At the PBEsol level, EuAu5 (P6/mmm) shows a unit-cell volume (6 atoms) of 121.7 Å³ and a volume per atom of 20.28 Å³. According to vdW-DF, Nb3B4 (Immm) has a unit cell volume of 150.8 Å³, a number of atoms in the cell of 14 and a volume per atom of 10.78 Å³. According to r2SCAN, Nb2GaSi (P6_3/mmc) has a conventional cell volume (Z = 2) of 140.9 Å³ and a volume per atom of 17.61 Å³. At the r2SCAN level, La2HfSe5 (Pnma) shows a unit-cell volume (32 atoms) of 801.0 Å³. According to PBEsol, Tl2HfCl2Br4 (C2/m) has a volume of the unit cell (18 atoms) of 538.4 Å³. At the r2SCAN level, InTa3N6 (C2/m) shows a conventional cell volume of 2147 Å³, a number of formula units Z of 16 and a volume per atom of 13.42 Å³. According to r2SCAN, GaZr2MoN5 (I-4m2) has a unit cell volume of 221.9 Å³, a number of atoms in the cell of 18 and a volume per atom of 12.33 Å³. According to PET-OMat-S (machine-learned potential), TiTaPt2Si4 (P2/m) has a unit cell volume (8 atoms) of 122.0 Å³. According to r²SCAN+rVV10, BeCN2 (P6_3cm) has a cell volume (Z = 6) of 193.2 Å³. At the PBE level, Rb2PtP2 (Cmcm) shows a volume of the unit cell (Z = 4) of 616.8 Å³. At the r2SCAN level, NbRhNi (I4mm) shows a cell volume of 84.76 Å³ and a number of formula units Z of 2. At the MACE-MPA-0 (machine-learned potential) level, Rb2FeSe2O6 (R-3m) shows a unit cell volume (hexagonal axes) of 566.4 Å³ and a number of formula units Z of 3.